Q: What does r²SCAN+rVV10 give for RbCeMnTe3 in Cmcm?
A: The Ce-projected spin moment magnitude from a calculation with spin-orbit coupling is 1.03 Bohr magnetons and the Mn-projected spin moment magnitude from a calculation with spin-orbit coupling is 4.29 Bohr magnetons.